Simulation summary

r2SCAN run on HfTi2InN (#123) finished: reflectance at 450 nm = 52 %, reflectance at 550 nm = 54 %, reflectance at 633 nm = 43 %, reflectance at 650 nm = 43 %
r2SCAN+rVV10 with HSE06 band edges run on orthorhombic GeS2, As-on-Ge substitution, 8a site (0, 0, 0), most favorable growth conditions for the defect finished: formation energy at the VBM for charge state +1 = -0.67 eV, formation energy at the VBM for charge state 0 = 0.93 eV, formation energy at the VBM for charge state -1 = 2.91 eV